DFT results

[DFT (r2SCAN)] Ni3Ga2Al2 (space group R-3m): distance to the convex hull = 35 meV/atom, energy of cohesion = 4.35 eV/atom, electronic density of states at the Fermi level N(EF) = 0.39 per eV per atom, bare linear specific-heat coefficient γb = 6.37 mJ/(mol K²), crystallographic density Dx = 6.76 g/cc
[PBEsol+DMFT] NbCo2Al3 (space group P4/mmm): γel = 10.818 mJ/(mol K²)
[r2SCAN+U] BiMnO(AsO4) (space group P-1): vib. entropy (50 K) = 17.6 J/(mol K), vib. entropy (100 K) = 53.6 J/(mol K), vib. entropy (200 K) = 124.0 J/(mol K), vib. entropy (298 K) = 180.0 J/(mol K), vib. entropy (600 K) = 299.2 J/(mol K), vib. entropy (1000 K) = 396.8 J/(mol K)
[r2SCAN, harmonic] K3NaLa4O8 (space group Pmm2): high-to-low edge ratio of the lowest-lying vibrational band gap at the r2SCAN level (1 if no gap opens) = 1, E_ZPE (r2SCAN) = 40.0 meV/atom, S_vib(298 K, r2SCAN) = 470 J/(mol K)
[r2SCAN+rVV10] CsNp2Se6 (space group C2/m): distance to the convex hull = 16 meV/atom, energy of cohesion = 4.38 eV/atom, electronic density of states at the Fermi level N(EF) = 0.35 per eV per atom, bare linear specific-heat coefficient γb = 7.47 mJ/(mol K²), crystallographic density Dx = 6.45 g/cc, DFT+SOC formation energy = -1.370 eV/atom
[DFT (r2SCAN)] Sc6Mg5Al (space group Cmmm): distance to the convex hull = 1 meV/atom, energy of cohesion = 3.15 eV/atom, electronic density of states at the Fermi level N(EF) = 1.00 per eV per atom, bare linear specific-heat coefficient γb = 28.2 mJ/(mol K²), crystallographic density Dx = 2.58 g/cc
[DFT (r2SCAN)] Y4Co3C5 (space group C2/m): distance to the convex hull = 57 meV/atom, energy of cohesion = 6.06 eV/atom, electronic density of states at the Fermi level N(EF) = 0.33 per eV per atom, bare linear specific-heat coefficient γb = 9.4 mJ/(mol K²), crystallographic density Dx = 5.57 g/cc
[DFT (r2SCAN)] Ba5Zn5Ga2 (space group C2/m): distance to the convex hull = 83 meV/atom, energy of cohesion = 2.16 eV/atom, electronic density of states at the Fermi level N(EF) = 0.66 per eV per atom, bare linear specific-heat coefficient γb = 18.6 mJ/(mol K²), crystallographic density Dx = 4.82 g/cc
[DFT (r2SCAN)] TaRhPd (space group I4mm): distance to the convex hull = 57 meV/atom, energy of cohesion = 6.32 eV/atom, electronic density of states at the Fermi level N(EF) = 0.53 per eV per atom, bare linear specific-heat coefficient γb = 3.75 mJ/(mol K²), crystallographic density Dx = 13.89 g/cc, DFT+SOC formation energy = -0.491 eV/atom
[DFT (r2SCAN)] Sc3In2Al (space group P4/mmm): distance to the convex hull = 7 meV/atom, energy of cohesion = 3.93 eV/atom, electronic density of states at the Fermi level N(EF) = 0.53 per eV per atom, bare linear specific-heat coefficient γb = 7.50 mJ/(mol K²), crystallographic density Dx = 5.09 g/cc
[DFT (r2SCAN)] CaCu3P2 (space group C2/m): distance to the convex hull = 8 meV/atom, energy of cohesion = 3.99 eV/atom, electronic density of states at the Fermi level N(EF) = 0.17 per eV per atom, bare linear specific-heat coefficient γb = 2.40 mJ/(mol K²), crystallographic density Dx = 5.40 g/cc
[DFT (r2SCAN)] MgPd8Sb2 (space group Immm): distance to the convex hull = 8 meV/atom, energy of cohesion = 4.07 eV/atom, electronic density of states at the Fermi level N(EF) = 0.29 per eV per atom, bare linear specific-heat coefficient γb = 7.4 mJ/(mol K²), crystallographic density Dx = 10.21 g/cc, DFT+SOC formation energy = -0.462 eV/atom